crystal  space group  method  linear dichroism in N K-edge XAS [Mb]  BSE core-exciton binding energy of the first N K-edge peak [eV]
N2O  Pnma  BSE on r²SCAN  19.82  8.2